{"compound": "baddeleyite-type hafnium oxide", "system": "Ta at the Hf position paired with S at the O position", "method": "HSE", "remark": "the host may rearrange around S_O–Ta_Hf(+7); S_O–Ta_Hf(+7) may not be converged; a level of S_O–Ta_Hf may be missing", "metastable trap level Et − Ev (6+/7+) [eV]": 1.48, "metastable trap depth Ec − Et (6+/7+) [eV]": 4.21}
{"compound": "beta-silicon nitride", "system": "P at the Si position paired with B at the Si position", "method": "r²SCAN", "metastable trap level Et − Ev (-/0) [eV]": 4.31, "metastable trap level Et − Ev (2-/-) [eV]": 3.19, "metastable trap level Et − Ev (3-/2-) [eV]": 4.91}